First-principles data

Ti3Rh2Zn (P4/mmm) by r2SCAN -> computed band gap 0.00 eV
hexagonal W2TiMoTe8 (tungsten titanium molybdenum telluride) (P-6m2), uniaxial [11-20] strain of +0.75% by HISS (remark: doubtful) -> computed band gap 0.22 eV